Ge3TeSe2 [Pnma], temperature: 600, bands: hse06, carriers: electrons, doping: 19 / strained cells' stresses (r²SCAN+rVV10) / longitudinal modulus, as AMSET was given it 49 GPa
NpLiK2S4 [P2/m] / r²SCAN shifted to the HSE06 gap / refractive index at 589 nm (at 52° from c) 2.32 / refractive index at 589 nm (at 35° from a) 3.15 / refractive index at 589 nm (along b) 4.27
MnGeO4 [Cmmm], temperature: 300 / r2SCAN meta-GGA (remark: without scattering by spins) / lattice thermal conductivity in its best direction at 300 K by the Boltzmann equation in r2SCAN 65.64 W/(m K) / mean lattice thermal conductivity with one isotope of each element at 300 K by the Boltzmann equation in r2SCAN 47.19 W/(m K) / lattice thermal conductivity along a at 300 K by the Boltzmann equation in r2SCAN 32.59 W/(m K) / lattice thermal conductivity along b at 300 K by the Boltzmann equation in r2SCAN 38.74 W/(m K) / lattice thermal conductivity along c at 300 K by the Boltzmann equation in r2SCAN 65.64 W/(m K)
TiGaBa2Te5 [Cmc21] / r²SCAN+rVV10 / electron mass (along a) 0.23 m_e / electron mass (along c) 0.43 m_e / electron mass (along b) 4.2 m_e
SnSc2Te4 [C2/m], holes / r²SCAN + SOC (remark: The undoped crystal's own electrons and holes change the coefficient by 10 μV/K or more up to 10¹⁹ per cm³ at 300 K, up to 10²⁰ at 600 K and up to 10²⁰ at 900 K, and the second set's often at heavier doping and lower temperature too. Those values, of which some even have their sign reversed, hang on the gap, and on giving electrons and holes the same relaxation time. r2SCAN usually makes a gap too narrow. HSE06 gives these bands a gap of 0.27 eV) / highest power factor over relaxation time (300 K) 3.4 ×10¹⁰ W/(m K² s) / highest power factor over relaxation time (600 K) 9.7 ×10¹⁰ W/(m K² s) / highest power factor over relaxation time (900 K) 18 ×10¹⁰ W/(m K² s)
chalcopyrite CuBSe2, V(Se) / r²SCAN with HSE06 band edges (remark: further charges may be stable) / unpaired electrons (charge +2) 0.00 / unpaired electrons (charge 0) 0.00 / unpaired electrons (charge -1) 1
SrAgTeCl [P4/nmm] / PET-OMAD-S (machine-learned potential) / lowest optical phonon at the zone centre (negative if imaginary) 26.74 cm⁻¹
RuFe2Nb9 [C2/m] / r2SCAN meta-GGA / volume 16.2 Å³ per atom
Pt9Pd2V [P4/mmm] / r2SCAN meta-GGA / resistivity times mean free path along worst axis 11.1 ×10⁻¹⁶ Ω m² / spin polarisation of current 3 %
palladium selenate [C2/c], temp. 600 K / r2SCAN meta-GGA / cubic forces at classical thermal displacements percent of harmonic 23 / four phonon percent of heat carrying phonons scattering 45 / tunnelling percent of conductivity 21
ZrAgRbTe3 [P21/m] / r²SCAN+rVV10 shifted to the HSE06 gap / calculated onset above band gap 0.28 eV / onset of direct absorption at 10 per μm 2.07 eV / direct absorption at 589 nm 11 per μm / efficiency of an ideal solar cell 0.5 μm thick by direct absorption 17.0 %
FeTiY2Si2 [P-4m2] / r2SCAN meta-GGA / volume 19.4 Å³ per atom